DD-r²SCANH with spin-orbit coupling run on Hg6SiAs2S2F6 (space group P3m1, no. 156) finished: offset of the lowest direct gap above the band gap computed with DD-r²SCANH = 0.00 eV